Computed values

When TeO2 (P41212) is measured, the cohesive energy is 241.8 kcal/mol. When TeO2 (tetragonal, P41212) is measured, the density is 6.018 g/cm³ (298 K, X-ray density). Calculations on TeO2 [P3_221] with r2SCAN meta-GGA yield a volumetric mass density of 5.60 g/cm³, a ΔE vs. competing phases of -61 meV atom⁻¹ and an E_coh per atom of 3.71 eV atom⁻¹.
With r2SCAN meta-GGA, we obtain for Ba2CuZn3Sn4 [P-4m2] a volumetric mass density of 6.70 g/cm³.
With DFT (PBEsol), we obtain for intermetallic Ti2Nb3 [I4/mmm] a volumetric mass density of 7.33 g/cm³, a ΔE vs. competing phases of 63 meV atom⁻¹ and a N(E_F) of 1.91 per eV per atom.
With r2SCAN+rVV10, we obtain for Mg4ON2 [R3m] a volumetric mass density of 2.73 g/cm³, a ΔE vs. competing phases of 97 meV atom⁻¹ and an E_coh per atom of 4.27 eV atom⁻¹.
With r2SCAN+rVV10, we obtain for amorphous 70.9In2O3·29.1HfO2 (remark: a learned potential made the glass) a gravimetric density of 7.277 g/cm³, an E-modulus of 113.539 GPa, an average cation coordination number of 5.753, an average bond length of 2.150 Å and an energy of formation from the elements of -2.146 eV atom⁻¹.
Calculations on intermetallic Pd2In [Pnma] with r2SCAN meta-GGA yield a volumetric mass density of 10.98 g/cm³, a ΔE vs. competing phases of -10 meV atom⁻¹, an E_coh per atom of 4.10 eV atom⁻¹ and a N(E_F) of 0.41 per eV per atom.
With HSE06+D3, we obtain for Na2TeI6 [P-31m] a volumetric mass density of 4.179 g/cm³, a mean distance to the closest neighbouring atom of 2.999 Å, an a-axis length of 7.720 Å, a c-axis length of 7.199 Å and a mean bond length between the Na site and its 6 nearest neighbours of 3.192 Å.
With r2SCAN+D3(BJ), we obtain for Nb2Pt2S4Te3Se [P1] a volumetric mass density of 7.251 g/cm³, a mean distance to the closest neighbouring atom of 2.470 Å, an a-axis length of 6.990 Å, a unit cell dimension b of 7.011 Å, a c-axis length of 7.145 Å and an average bond length from Se to its 3 closest atoms of 2.614 Å.
Calculations on Be4IrTl [F-43m] with r2SCAN meta-GGA yield a volumetric mass density of 10.77 g/cm³, a mean distance to the closest neighbouring atom of 2.385 Å, an a-axis length of 6.437 Å and a mean bond length between the Tl site and its 16 nearest neighbours of 2.701 Å.
With r2SCAN+rVV10, we obtain for KNb5Te8 (potassium niobium telluride) [C2/m] a volumetric mass density of 7.08 g/cm³, a ΔE vs. competing phases of 46 meV atom⁻¹, an E_coh per atom of 4.52 eV atom⁻¹ and a N(E_F) of 0.46 per eV per atom.
Calculations on amorphous 90.5Ga2O3·9.5ZnO with r2SCAN+rVV10 (remark: a learned potential made the glass) yield a specific mass of 5.32 g/cm³.
With r2SCAN meta-GGA, we obtain for SnHfSi2O8 [P2/m] a volumetric mass density of 6.666 g/cm³, a mean distance to the closest neighbouring atom of 1.838 Å, an a-axis length of 4.511 Å, a unit cell dimension b of 2.948 Å, a c-axis length of 9.020 Å and an interaxial angle β in the conventional cell of 91.61 deg.
Calculations on Ru2GeP [P2_1/m] with r2SCAN meta-GGA yield a volumetric mass density of 9.10 g/cm³, a ΔE vs. competing phases of -17 meV atom⁻¹, an E_coh per atom of 5.45 eV atom⁻¹ and a N(E_F) of 0.25 per eV per atom.
Calculations on ordered Ba0.2Ca0.8O [C2/m] with r2SCAN meta-GGA yield a volumetric mass density of 4.103 g/cm³, a mean distance to the closest neighbouring atom of 2.362 Å, an a-axis length of 11.62 Å, a unit cell dimension b of 3.479 Å, a c-axis length of 8.679 Å and an interaxial angle β in the conventional cell of 119.4 deg.
With r2SCAN meta-GGA, we obtain for PtVB5P6O26 [Pnc2] a volumetric mass density of 3.34 g/cm³, a ΔE vs. competing phases of 34 meV atom⁻¹ and an E_coh per atom of 5.81 eV atom⁻¹.
With r2SCAN+rVV10, we obtain for amorphous Sb21Ga20Se49Te10 (remark: a learned potential made the glass) a gravimetric density of 5.069 g/cm³, an E-modulus of 24.693 GPa, an average coordination number of 2.880, an average bond length of 2.573 Å and an energy of formation from the elements of -0.359 eV atom⁻¹.